Calculated properties

Calculations on Mg<sub>4</sub>AuCu<sub>3</sub> (space group P4/mmm) with PBEsol yield a unit-cell volume of 125.0 Å³ and a number of atoms in the cell of 8.
Calculations on InN (space group F-43m) with GFN1-xTB (tight binding) yield a volume of the conventional unit cell of 139.4 Å³, a number of formula units Z of 4 and a volume per atom of 17.42 Å³.
With r2SCAN, we obtain for Pb<sub>3</sub>Mo<sub>2</sub>F<sub>12</sub> (space group P-6) a unit cell volume (17 atoms) of 276.9 Å³.
Calculations on Ir4Ge3Sb6Te3 (space group R-3) with r2SCAN yield a unit cell volume (hexagonal axes, 96 atoms) of 2323 Å³ and a volume per atom of 24.20 Å³.
Calculations on YAgO<sub>2</sub> (space group P6<sub>3</sub>/mmc) with PBEsol yield a unit cell volume of 130.3 Å³ and a number of formula units Z of 2.
Calculations on K<sub>8</sub>Ag<sub>8</sub>Mg<sub>8</sub>HfSn<sub>7</sub>O<sub>32</sub> (space group P1) with r2SCAN+rVV10 yield a cell volume (Z = 1) of 848.0 Å³.
Calculations on AlGaWO6 (space group P-31c) with PET-OMat-S+D3(BJ) (machine-learned potential) yield a unit cell volume of 182.3 Å³ and a number of atoms in the cell of 18.
With r2SCAN, we obtain for ScZr3C3Sb (space group P63mc) a cell volume (16 atoms) of 248.0 Å³.